Simulation summary

According to r2SCAN+rVV10, the (1 0 0) orthorhombic silicon disulfide surface (Ibam) (S-terminated, with Si beneath, from the bulk band edges) has an E$_{vac}$ − E$_{VBM}$ of 6.43 eV. At the r2SCAN level, cubic CuNi$_2$Se$_4$ (Fd$\bar{3}$m) shows a (V$_{xx}$ − V$_{yy}$)/V$_{zz}$ at the Se site of 0.00. At the r2SCAN level, θ-CuGa$_2$ shows a formation energy per atom of -0.08 eV per atom. In the lab, FeSO4 (phase not stated) shows a formation enthalpy of -928.4 kJ/mol (298 K). According to HSE06+D3, orthorhombic iron(II) sulfate (Pnma) (remark: D3 may have made this false) has a formation energy per atom of -1.63 eV per atom. In experiments on unstrained GaSe (γ, R3m), the highest zone-centre phonon is 307.4 cm⁻¹ (single crystal, 298 K, A1 mode, Raman scattering). According to BEEF-vdW, 3R-gallium selenide (+0.8% uniaxial strain parallel to [11$\bar{2}$0]) (remark: doubtful: the differences between the cells may be largely numerical noise or rounding; without LO-TO splitting) has a maximum zone-center phonon frequency (no LO-TO splitting) of 287 cm^-1. According to r2SCAN, Ca3Al2As4 (C2/c) has a B$_0$ of 55 GPa. According to r2SCAN, tetragonal RaCe$_2$MnS$_5$ (I4/mcm) has a main component V$_{zz}$ of the EFG tensor at Ra of -8.72 ×10²¹ V/m², a (V$_{xx}$ − V$_{yy}$)/V$_{zz}$ at the Ra site of 0.07, a main component V$_{zz}$ of the EFG tensor at Mn of -3.85 ×10²¹ V/m², a (V$_{xx}$ − V$_{yy}$)/V$_{zz}$ at the Mn site of 0.03, a Mn NQCC (absolute value) of 30.7 MHz and a highest nuclear quadrupole resonance frequency of manganese of 9.21 MHz. At the r2SCAN level, rhombohedral BaCa$_2$Ag$_2$In$_2$ (R$\bar{3}$m) shows an average volume of barium atoms by Bader partitioning of 31.7 Å^3, an average volume of calcium atoms by Bader partitioning of 18.0 Å^3, an average volume of silver atoms by Bader partitioning of 33.6 Å^3 and an average volume of indium atoms by Bader partitioning of 41.9 Å^3. At the r2SCAN level, CaCoIrGe2 (I-4m2) shows a minimum cobalt–germanium bond distance d$_{min}$ of 2.40 Å, a minimum iridium–germanium bond distance d$_{min}$ of 2.40 Å and a minimum calcium–germanium bond distance d$_{min}$ of 3.15 Å. At the r2SCAN+rVV10 level, Ibam Ba2ZnBi2(010) on Fm-3m BaS(100) shows an interfacial work of separation of 0.413 J/m², a shortest interfacial contact distance of 3.37 Å and an interface dipole potential step ΔV of 0.377 eV. According to PBEsol, tetragonal Hf$_2$CrIr$_2$CuGa$_2$ (P$\bar{4}$m2) has a ρ$_{calc}$ of 13.77 g/cm³, a mean NN distance of 2.687 Å, an a of 4.397 Å, a unit-cell parameter c of 6.212 Å and an average of the 8 shortest interatomic distances from the Hf site of 2.692 Å. At the r2SCAN+rVV10 level, cubic C (111) covered by cubic TiN (100) shows a shortest interfacial contact distance of 2.23 Å. According to r2SCAN, monoclinic V$_3$Sb$_4$ (C2/m) has a minimum V–V interatomic distance of 2.67 Å and a minimum vanadium–antimony bond distance d$_{min}$ of 2.69 Å. According to r2SCAN, hexagonal HfMnSi (P$\bar{6}$2m) has a log-log slope of magnetic moment versus volume of 1.12 and a bulk modulus B of 140 GPa. According to PET-OMat-S (machine-learned potential), monoclinic Al$_5$NAs$_3$Sb (Cm) has a volume of 22.4 Å^3/atom. At the PBEsol level, orthorhombic La$_4$PdPt$_3$P$_2$As$_2$O$_4$ (Fmm2) shows a volume of 17.8 Å^3/atom. At the r2SCAN level, tetragonal Ho$_5$Ir$_3$ (P4/ncc) shows an average volume of holmium atoms by Bader partitioning of 17.3 Å^3 and an average volume of iridium atoms by Bader partitioning of 32.1 Å^3. At the r2SCAN+DMFT at 600 K with a fixed double counting level, inverse Heusler Fe$_2$CoSi shows a proportion of states on the magnetic ions at the poorer edge of the DMFT band gap, defined as 0 if the gap is absent or set by a broad band of 0.00 % and an average long-lived magnetic moment of the Fe atoms from DMFT of 1.50 Bohr magnetons. At the r2SCAN with HSE06 band edges level, Si on the Sn site in benitoite-type BaSnSi3O9 shows a (+1/0) charge transition level above the VBM of 1.11 eV and a (+1/0) charge transition level below the CBM of 4.69 eV. At the r2SCAN+rVV10 level, tetragonal KGe$_4$Nb$_{16}$Te$_{16}$ (P4/m) shows a mean specific surface energy of the Wulff polyhedron of 0.19 J/m², a fractional area of the dominant set of symmetry-equivalent faces on the Wulff polyhedron of 64 %, a degree of flatness of the equilibrium particle shape of 1, a Wulff shape elongation of 7.53 and a formation energy of a 5 nm nanoparticle of -0.547 eV per atom. At the HSE06 level, the (1 1 0) tetragonal ScCrO$_4$ surface (I4$_1$/amd) (thickness t = 4.8 Å) shows a largest local magnetic moment (spin contribution) of 0.860 Bohr magnetons. At the r2SCAN level, Ir-193 Moessbauer spectrometry of tetragonal Ir$_2$PdGa$_3$ (P4/mmm) shows an Ir isomer shift δ (vs. Ir metal) of -0.91 mm/s. According to DD-RSH-CAM, RbCdGaBr6 (P312) has a calculated electronic band gap of 5.31 eV. According to r2SCAN, In2B2N3Sb (Imm2) has a ρ$_{calc}$ of 4.627 g/cm³, a mean NN distance of 1.665 Å, an a of 3.660 Å, a b-axis lattice constant of 9.058 Å, a unit-cell parameter c of 8.985 Å and an average of the 2 shortest interatomic distances from the Sb site of 2.323 Å.